Simulation summary

At the GGA-PBEsol level, ordered Ga₀.₅Al₀.₅P (P3m1) shows a mean atomic volume of 20 Å³/atom. According to rev-vdW-DF2, ordered ZrBr₀.₅Cl₀.₅ (P3m1) has a ρ of 5.33 g/cm3, a formation energy ΔE_cp relative to the most competing phases of 62 meV per atom and a DOS(E_F) of 0.73 per eV per atom. According to r²SCAN+U, Cu₃Ti₂F₁₄ (P1̄) (remark: the magnetic order is undecided) has a magnetization M of 0.1 μB per atom. At the HSE level, KWB₃O₈ (P1) shows a calculated smallest direct band-gap energy E_g,dir of 4.90 eV. At the r²SCAN level, marcasite-type OsP₂ (Pnnm) shows an ε_∞ of 16.17, a frequency of the lowest-lying optic mode at the zone centre of 157 cm-1 and a highest optical phonon frequency for q → 0 including the nonanalytic term of 538 cm-1. At the revPBE+D3(BJ) level, an isolated sheet of InSbSeTe₂ (R3m) (1 layer) shows a hole conductivity effective mass (directional harmonic mean) of 0.365 mₑ. According to GGA-PBE, cinnabar HgTe (101̄0) (5.5 Å film) has a surface energy γ of 0.3 J m⁻². According to PBEsol with the coupling to phonons, A15 Mo₃Ge (Pm3̄n) has an electronic specific heat coefficient γ of 6.75 mJ/(mol K²).